Formula, Symmetry, Case, Theory, Result
TiRh4Zn2Mg, P4/mmm, on the lattice of TiRh4Zn2Al, r2SCAN+D3(BJ), DOS near EF (about ±0.2 eV) 0.338 states/eV per atom
(10-10)-oriented hexagonal V2AlN surface, "P63/mmc, #194", -, RPBE, "RPBE E_ads(H2O, molecular) -0.31 eV"
orthorhombic Zr3ZnN, "Cmcm, #63", "V_N (q = 0), N-rich growth conditions", DFT-r2SCAN, defect formation energy without geometry optimisation 5.10 eV; change in total magnetic moment 0.0 Bohr magnetons
orthorhombic Ca3O2(AsO4), "Cmc21, #36", -, DFT-r2SCAN, average electron effective mass 3.00 m_0
hexagonal ZrSe2, "P63mc, #186", -, rVV10, G_VRH 18.36 GPa; Hill-averaged Young's modulus 46.81 GPa; elastic stiffness c11 105.3 GPa; elastic stiffness c12 24.19 GPa; elastic stiffness c13 11.90 GPa
tetragonal CsAgMoS4, "I-4, #82", -, diffusion Monte Carlo on cohesion (with LDA's fixed nodes), atomisation energy per atom calculated with diffusion QMC 3.54 eV per atom
trigonal CaAl12Si4O27, "P-3, #147", -, DFT-r2SCAN, stiffness coefficient c15 0.3 GPa
Ta5Ru, C2/m, +1.5% uniaxial strain along [010], DFT-PBEsol, lowest zone-center optical phonon frequency (negative if imaginary) 119.5 cm⁻¹
trigonal HgZn7S4Se4, "P3m1, #156", -, DFT-r2SCAN, formation enthalpy -0.8 eV per atom
monoclinic Ru2O5, "C2/c, #15", -, DFT-HSE06, "computed smallest direct band-gap energy Eg,dir 1.18 eV"
tetragonal Ag2HgSiSe4, "I-42m, #121", -, HSE06 + spin-orbit coupling, undoped conductivity σ divided by scattering time τ at 600 K 0.00070 ×10¹⁸ per Ω m s; undoped conductivity σ divided by scattering time τ at 900 K 0.027 ×10¹⁸ per Ω m s
tetragonal BiMnO4, "I41/amd, #141", -, r2SCAN+U, electronic density of states N(EF) with SO coupling 0.008 per eV per atom